First-principles data

Within r2SCAN+rVV10, C18H10Cl8CuF4N2S2 (#2) is found to have a magnitude of CQ(Cu) of 22.4 MHz, a highest nuclear quadrupole resonance frequency of copper of 11.3 MHz, an electric field gradient Vzz at S of -27.4 ×10²¹ V/m², an EFG asymmetry parameter η at the S site of 0.64, a magnitude of CQ(S) of 46.0 MHz and a highest nuclear quadrupole resonance frequency of sulfur of 24.5 MHz.
Within r2SCAN, MgRuO4 (Pnc2) is found to have a magnitude of CQ(Ru) of 140 MHz and a highest nuclear quadrupole resonance frequency of ruthenium of 39.4 MHz.
BaRuRhGe2 (I-4m2) was studied in r2SCAN, where its magnitude of CQ(Ru) equals 30.3 MHz, its highest nuclear quadrupole resonance frequency of ruthenium equals 9.10 MHz, its electric field gradient Vzz at Rh equals 3.82 ×10²¹ V/m², its EFG asymmetry parameter η at the Rh site equals 0.00, its electric field gradient Vzz at Ge equals 7.34 ×10²¹ V/m² and its EFG asymmetry parameter η at the Ge site equals 0.61.
La2ScSnC (P4/mmm) was studied in r2SCAN, where its magnitude of CQ(Sc) equals 72.6 MHz, its highest nuclear quadrupole resonance frequency of scandium equals 15.5 MHz, its electric field gradient Vzz at Sn equals -11.0 ×10²¹ V/m², its EFG asymmetry parameter η at the Sn site equals 0.00 and its electric field gradient Vzz at C equals 0.02 ×10²¹ V/m².
Within r2SCAN+rVV10, C6H18Cl4MnN2 (#14) is found to have a magnitude of CQ(Mn) of 21.6 MHz and a highest nuclear quadrupole resonance frequency of manganese of 6.36 MHz.
Within r2SCAN, CrAs (#194) is found to have a magnitude of CQ(As) of 24.3 MHz and a highest nuclear quadrupole resonance frequency of arsenic of 12.2 MHz.
Within r2SCAN, LuAsP4 (#11) is found to have a magnitude of CQ(As) of 207 MHz and a highest nuclear quadrupole resonance frequency of arsenic of 105 MHz.
SrVAsO6 (#163) was studied in r2SCAN, where its magnitude of CQ(V) equals 1.30 MHz, its highest nuclear quadrupole resonance frequency of vanadium equals 0.279 MHz, its electric field gradient Vzz at As equals -0.65 ×10²¹ V/m², its EFG asymmetry parameter η at the As site equals 0.00, its magnitude of CQ(As) equals 4.87 MHz and its highest nuclear quadrupole resonance frequency of arsenic equals 2.44 MHz.
CaVMnP2 (#119) was studied in r2SCAN, where its magnitude of CQ(V) equals 2.04 MHz, its highest nuclear quadrupole resonance frequency of vanadium equals 0.438 MHz, its electric field gradient Vzz at Mn equals 4.67 ×10²¹ V/m², its EFG asymmetry parameter η at the Mn site equals 0.00, its magnitude of CQ(Mn) equals 37.2 MHz and its highest nuclear quadrupole resonance frequency of manganese equals 11.2 MHz.
Sr2Nb2O7 (C2/m) was studied in r2SCAN, where its magnitude of CQ(Nb) equals 72.5 MHz and its highest nuclear quadrupole resonance frequency of niobium equals 12.0 MHz.
LiMn(AsO4)(CO3) (P21) was studied in r2SCAN+U, where its magnitude of CQ(As) equals 18.5 MHz and its highest nuclear quadrupole resonance frequency of arsenic equals 9.84 MHz.
Within r2SCAN, SrMgAsF (P4/nmm) is found to have a magnitude of CQ(Mg) of 0.919 MHz, a highest nuclear quadrupole resonance frequency of magnesium of 0.276 MHz, an electric field gradient Vzz at As of 0.47 ×10²¹ V/m², an EFG asymmetry parameter η at the As site of 0.00, a magnitude of CQ(As) of 3.53 MHz and a highest nuclear quadrupole resonance frequency of arsenic of 1.77 MHz.
Within r2SCAN, SrPd2In (#166) is found to have a magnitude of CQ(Pd) of 132 MHz, a highest nuclear quadrupole resonance frequency of palladium of 39.5 MHz, an electric field gradient Vzz at In of 20.1 ×10²¹ V/m², an EFG asymmetry parameter η at the In site of 0.00, a magnitude of CQ(In) of 374 MHz and a highest nuclear quadrupole resonance frequency of indium of 62.4 MHz.
Within r2SCAN, Y4GaAsSe2 (#10) is found to have a magnitude of CQ(As) of 15.6 MHz and a highest nuclear quadrupole resonance frequency of arsenic of 7.91 MHz.
KScHBP2O9 (#2) was studied in r2SCAN, where its magnitude of CQ(Sc) equals 7.85 MHz, its highest nuclear quadrupole resonance frequency of scandium equals 1.67 MHz, its electric field gradient Vzz at H equals 4.05 ×10²¹ V/m², its EFG asymmetry parameter η at the H site equals 0.11, its magnitude of CQ(H) equals 0.280 MHz and its highest nuclear quadrupole resonance frequency of hydrogen equals 0.218 MHz.
Within r2SCAN+U, CoV2O6·2H2O (#62) is found to have a magnitude of CQ(V) of 5.04 MHz and a highest nuclear quadrupole resonance frequency of vanadium of 1.07 MHz.
La2Zn4Ga3Ge (P-4m2) was studied in r2SCAN, where its magnitude of CQ(Ge) equals 45.5 MHz and its highest nuclear quadrupole resonance frequency of germanium equals 7.58 MHz.
KInCr2O8 (#148) was studied in r2SCAN, where its magnitude of CQ(In) equals 14.1 MHz, its highest nuclear quadrupole resonance frequency of indium equals 2.36 MHz, its electric field gradient Vzz at Cr equals -0.46 ×10²¹ V/m², its EFG asymmetry parameter η at the Cr site equals 0.00, its magnitude of CQ(Cr) equals 1.67 MHz and its highest nuclear quadrupole resonance frequency of chromium equals 0.833 MHz.
Within r2SCAN, Co4InSn6 (#121) is found to have a magnitude of CQ(In) of 56.7 MHz and a highest nuclear quadrupole resonance frequency of indium of 9.45 MHz.
Within r2SCAN, Au3GeBi (#74) is found to have a magnitude of CQ(Bi) of 37.3 MHz and a highest nuclear quadrupole resonance frequency of bismuth of 6.19 MHz.
Na2Pb3ThSe6 (#12) was studied in r2SCAN+rVV10, where its magnitude of CQ(Th) equals 484 MHz and its highest nuclear quadrupole resonance frequency of thorium equals 133 MHz.
ThCr2Si2-type SrCo2Si2 was studied in r2SCAN, where its magnitude of CQ(Co) equals 34.2 MHz, its highest nuclear quadrupole resonance frequency of cobalt equals 7.34 MHz, its electric field gradient Vzz at Si equals 3.27 ×10²¹ V/m² and its EFG asymmetry parameter η at the Si site equals 0.00.
LaAgZnGa2 (I-4m2) was studied in r2SCAN, where its magnitude of CQ(Ga) equals 8.36 MHz and its highest nuclear quadrupole resonance frequency of gallium equals 4.19 MHz.
ordered Hf0.5Ti0.5Bi2 (#97) was studied in r2SCAN+rVV10, where its magnitude of CQ(Ti) equals 21.3 MHz, its highest nuclear quadrupole resonance frequency of titanium equals 4.56 MHz, its electric field gradient Vzz at Bi equals -47.9 ×10²¹ V/m², its EFG asymmetry parameter η at the Bi site equals 0.47, its magnitude of CQ(Bi) equals 489 MHz and its highest nuclear quadrupole resonance frequency of bismuth equals 80.0 MHz.
La3Al2CrO9 (#164) was studied in r2SCAN+U, where its magnitude of CQ(Cr) equals 0.328 MHz and its highest nuclear quadrupole resonance frequency of chromium equals 0.166 MHz.
Within r2SCAN, La3Cu2Zn (#65) is found to have a magnitude of CQ(Zn) of 3.04 MHz and a highest nuclear quadrupole resonance frequency of zinc of 0.885 MHz.
Within r2SCAN+rVV10, Sc(OH)2Cl (P21/m) is found to have a magnitude of CQ(Cl) of 13.0 MHz and a highest nuclear quadrupole resonance frequency of chlorine of 6.97 MHz.
TlBaO2Br (#63) was studied in r2SCAN, where its magnitude of CQ(O) equals 10.5 MHz and its highest nuclear quadrupole resonance frequency of oxygen equals 3.16 MHz.
Ni3Pd3Ge2Si (#189) was studied in r2SCAN, where its magnitude of CQ(Pd) equals 40.5 MHz, its highest nuclear quadrupole resonance frequency of palladium equals 10.7 MHz, its electric field gradient Vzz at Ge equals 6.22 ×10²¹ V/m², its EFG asymmetry parameter η at the Ge site equals 0.00, its magnitude of CQ(Ge) equals 29.5 MHz and its highest nuclear quadrupole resonance frequency of germanium equals 4.91 MHz.
CsCu2TcBr8 (#12) was studied in r2SCAN+U+rVV10, where its magnitude of CQ(Cu) equals 10.1 MHz, its highest nuclear quadrupole resonance frequency of copper equals 5.75 MHz, its electric field gradient Vzz at Tc equals -1.89 ×10²¹ V/m², its EFG asymmetry parameter η at the Tc site equals 0.82, its magnitude of CQ(Tc) equals 5.88 MHz and its highest nuclear quadrupole resonance frequency of technetium equals 0.925 MHz.
Ca2Mn2Si3O12 (#142) was studied in r2SCAN+U, where its magnitude of CQ(Mn) equals 28.4 MHz and its highest nuclear quadrupole resonance frequency of manganese equals 8.26 MHz.
Pr2MgNi2 (#127) was studied in r2SCAN, where its magnitude of CQ(Ni) equals 14.0 MHz and its highest nuclear quadrupole resonance frequency of nickel equals 7.01 MHz.